DFT results

According to r2SCAN, GeSi7O16 (P3121) has a phonon contribution to the entropy (T = 50 K) of 24 J/(mol K), a phonon contribution to the entropy (T = 100 K) of 84 J/(mol K), a phonon contribution to the entropy (T = 200 K) of 221 J/(mol K), a phonon contribution to the entropy (T = 298 K) of 346 J/(mol K), a phonon contribution to the entropy (T = 600 K) of 650 J/(mol K) and a phonon contribution to the entropy (T = 1000 K) of 922 J/(mol K).
According to r2SCAN, NaCaLaH6 (P3) has a phonon contribution to the entropy (T = 50 K) of 14.4 J/(mol K), a phonon contribution to the entropy (T = 100 K) of 43.2 J/(mol K), a phonon contribution to the entropy (T = 200 K) of 90.0 J/(mol K), a phonon contribution to the entropy (T = 298 K) of 130.5 J/(mol K), a phonon contribution to the entropy (T = 600 K) of 236.7 J/(mol K) and a phonon contribution to the entropy (T = 1000 K) of 336.6 J/(mol K).
At the r²SCAN+rVV10 level, Sn2Mg2AsP3 (No. 5) shows a phonon contribution to the entropy (T = 50 K) of 27.2 J/(mol K), a phonon contribution to the entropy (T = 100 K) of 76.8 J/(mol K), a phonon contribution to the entropy (T = 200 K) of 168.0 J/(mol K), a phonon contribution to the entropy (T = 298 K) of 235.2 J/(mol K), a phonon contribution to the entropy (T = 600 K) of 366.4 J/(mol K) and a phonon contribution to the entropy (T = 1000 K) of 467.2 J/(mol K).
At the r²SCAN+rVV10 level, AlNaI4 (No. 62) shows a phonon contribution to the entropy (T = 50 K) of 81.0 J/(mol K), a phonon contribution to the entropy (T = 100 K) of 152.4 J/(mol K), a phonon contribution to the entropy (T = 200 K) of 241.2 J/(mol K), a phonon contribution to the entropy (T = 298 K) of 297.0 J/(mol K), a phonon contribution to the entropy (T = 600 K) of 399.0 J/(mol K) and a phonon contribution to the entropy (T = 1000 K) of 475.2 J/(mol K).
According to r²SCAN+U, SnInCo2O6 (No. 146) has a phonon contribution to the entropy (T = 50 K) of 8 J/(mol K), a phonon contribution to the entropy (T = 100 K) of 37 J/(mol K), a phonon contribution to the entropy (T = 200 K) of 109 J/(mol K), a phonon contribution to the entropy (T = 298 K) of 176 J/(mol K), a phonon contribution to the entropy (T = 600 K) of 325 J/(mol K) and a phonon contribution to the entropy (T = 1000 K) of 446 J/(mol K).
According to r2SCAN, LaVO4 (I41/a) has a phonon contribution to the entropy (T = 50 K) of 9.0 J/(mol K), a phonon contribution to the entropy (T = 100 K) of 33.6 J/(mol K), a phonon contribution to the entropy (T = 200 K) of 84.0 J/(mol K), a phonon contribution to the entropy (T = 298 K) of 125.4 J/(mol K), a phonon contribution to the entropy (T = 600 K) of 214.2 J/(mol K) and a phonon contribution to the entropy (T = 1000 K) of 286.2 J/(mol K).
At the r2SCAN level, SrPdIn4 (Cmcm) shows a phonon contribution to the entropy (T = 50 K) of 50.4 J/(mol K), a phonon contribution to the entropy (T = 100 K) of 123.0 J/(mol K), a phonon contribution to the entropy (T = 200 K) of 217.2 J/(mol K), a phonon contribution to the entropy (T = 298 K) of 274.8 J/(mol K), a phonon contribution to the entropy (T = 600 K) of 378.0 J/(mol K) and a phonon contribution to the entropy (T = 1000 K) of 454.2 J/(mol K).
According to r2SCAN, Mg2Ag3SbO6 (No. 151) has a phonon contribution to the entropy (T = 50 K) of 26 J/(mol K), a phonon contribution to the entropy (T = 100 K) of 78 J/(mol K), a phonon contribution to the entropy (T = 200 K) of 178 J/(mol K), a phonon contribution to the entropy (T = 298 K) of 262 J/(mol K), a phonon contribution to the entropy (T = 600 K) of 444 J/(mol K) and a phonon contribution to the entropy (T = 1000 K) of 590 J/(mol K).